Formula  Symmetry  Functional  Result
Sc5GaN6  P-3m1, no. 164  DFT (PBEsol)  unit-cell volume (Z = 1) 130.1 Å³
Nb5Te2  I4/mmm  r2SCAN+D3(BJ)  unit-cell volume (14 atoms) 291.2 Å³
ZrCoNiZn  F-43m  r2SCAN meta-GGA  unit-cell volume 222.6 Å³; number of formula units Z 4
Rb2TlFeF6  Fm-3m  r2SCAN+U  unit-cell volume (40 atoms) 750.4 Å³; volume per atom 18.76 Å³
TaSi3CGe3  Cm, no. 8  DFT (PBEsol)  unit-cell volume (16 atoms) 297.2 Å³
HoTi3Sn  I4/mmm, no. 139  r2SCAN meta-GGA  unit-cell volume (20 atoms) 425.2 Å³
Pd5SnPb  P4/mmm, no. 123  PET-OMAD-S (machine-learned potential)  unit-cell volume 122.4 Å³; number of formula units Z 1
KNaTiF6  P312  PET-OMat-S (machine-learned potential)  unit-cell volume (9 atoms) 155.6 Å³
K4SeSO6  P3m1, no. 156  PET-MAD-S 1.6 (machine-learned potential)  unit-cell volume 220.2 Å³; number of formula units Z 1
Na4Ag3BaF12  Im-3  r2SCAN meta-GGA  unit-cell volume 558.8 Å³; number of formula units Z 2
GaB3As4  R3m, no. 160  GFN1-xTB (tight binding)  unit-cell volume (hexagonal axes) 371.4 Å³; number of atoms in the cell 24; volume per atom 15.48 Å³
Sc2SeP  P63/mmc, no. 194  MACE-MPA-0 (machine-learned potential)  unit-cell volume 158.0 Å³; number of formula units Z 2